Calculated properties

compound  space group  system  theory  result
BSiPN₄  R3, #146  -  PET-OMat-S (machine-learned potential)  elastic constant C44 43.96 GPa; Poisson's ratio (Hill average) 0.301; longitudinal speed of sound in a polycrystal 11.51 km/s; transverse speed of sound in a polycrystal 6.143 km/s; elastic Debye temperature 893.8 K
As₂Se₃ (arsenic(III) selenide)  -  2D slab  DFT (r2SCAN)  lattice constant a 3.731 Å; lattice constant b 9.716 Å; mean distance to the nearest neighbour 2.467 Å; height between the outermost atoms 5.936 Å; shortest distance from Se to its first shell of neighbours 2.404 Å; longest distance from Se to its first shell of neighbours 2.895 Å
Zr₆N  P3̄1m, #162  -  DFT (r2SCAN)  formation energy -0.57 eV/atom
CrFeCo₁₄  P4/mmm, #123  -  DFT (r2SCAN)  electrons per atom (filled shells, Cr 3d) 5.1; band centre from the Fermi level (filled shells, Cr 3d) -3.07 eV; electrons per atom (filled shells, Fe 3d) 6.7; band centre from the Fermi level (filled shells, Fe 3d) -3.25 eV; electrons per atom (filled shells, Co 3d) 7.8; band centre from the Fermi level (filled shells, Co 3d) -2.94 eV